Computed values

PBEsol predicts that IrPtCu2Al4 in P3m1, trigonal has an enthalpy of formation of -0.6 eV/atom.

r2SCAN+rVV10 gives RbSO2Br in Pmmn, orthorhombic a 11 component of the elastic stiffness tensor in Voigt notation of 42.5 GPa, a 12 component of the elastic stiffness tensor in Voigt notation of 2.4 GPa, a 13 component of the elastic stiffness tensor in Voigt notation of 8.2 GPa, a 22 component of the elastic stiffness tensor in Voigt notation of 26.9 GPa, a 23 component of the elastic stiffness tensor in Voigt notation of 12.5 GPa and a 33 component of the elastic stiffness tensor in Voigt notation of 27.5 GPa.

r2SCAN+rVV10 predicts that C5H8N10 in P21, monoclinic has an average Bader volume of C of 8.2 Å3, an average Bader volume of H of 3.3 Å3 and an average Bader volume of N of 15.5 Å3.

RPBE gives the (0001) surface of MnCo2Rh6 in P-31m (slab: large) a ΔE_N (RPBE) of -0.10 eV, a ΔE_O (RPBE) of 0.65 eV and a difference in energy of adsorption (N minus O) at the GGA-RPBE level of -0.75 eV.

MACE-MPA-0 (machine-learned potential) gives HfZr2NbS8 in C222 a volume per atom of 23 A^3/atom.

r2SCAN predicts that ScNbMn4 in R3m has a PDOS(EF) of scandium 3d orbitals per eV per atom of Sc of 0.57, a PDOS(EF) of niobium 4d orbitals per eV per atom of Nb of 0.99 and a PDOS(EF) of manganese 3d orbitals per eV per atom of Mn of 0.52.

r2SCAN predicts that Fe3Ni in P4/mmm, tetragonal has a 400–700 nm absorption cross section per volume of a sphere in water in the small-particle limit of 14 μm²/μm³ and a 700–1350 nm absorption cross section per volume of a sphere in water in the small-particle limit of 5.4 μm²/μm³.

r2SCAN predicts that arsenopyrite-type RuSbTe has a Te a-axis RMS displacement at 298 K of 0.062 Å, a b-axis RMS displacement of Te at 298 K of 0.061 Å and an rms thermal displacement of Te atoms parallel to c at 298 K of 0.061 Å.

HSE06 gives double perovskite Ba2YSbO6 a HSE06 conduction-band complexity factor of 0.9, a me* (HSE06, lightest direction) of 0.41 m₀, a me* (HSE06, heaviest direction) of 0.41 m₀, a smallest HSE06 direct gap between the first and second conduction bands near the band edge of 0.42 eV, an assured HSE06 conduction-band complexity factor of 0.9 and an assured HSE06 electron DOS effective mass of 0.40 m₀.

HSE06 predicts that NiSbSe in Pmn21 has a calculated band gap of 0.0 eV.

r2SCAN with HSE06 band edges predicts that Li on Mg's site in SrMgF4 in Cmc21 (remark: further charges may be stable) has an E_ZPL (electron capture, initial charge 0) of 6.28 eV, a relaxation energy for electron capture in charge state 0 of 3.03 eV, a mean energy of the phonons coupled to electron capture by a center of charge 0 of 55 meV, a lower bound on the Huang–Rhys factor S for electron capture in charge state 0 of 55.0, a classical energy barrier to non-radiative electron capture by the defect in charge state 0 of 0.87 eV and an Eem (radiative e⁻ capture, initial charge 0) of 3.25 eV.

r2SCAN predicts that MgAl(HPO4)(PO4)·2H2O in P21 has a H a-axis RMS displacement at 298 K of 0.186 Å, a b-axis RMS displacement of H at 298 K of 0.170 Å, an rms thermal displacement of H atoms parallel to c at 298 K of 0.187 Å, a P a-axis RMS displacement at 298 K of 0.079 Å, a b-axis RMS displacement of P at 298 K of 0.079 Å and an rms thermal displacement of P atoms parallel to c at 298 K of 0.079 Å.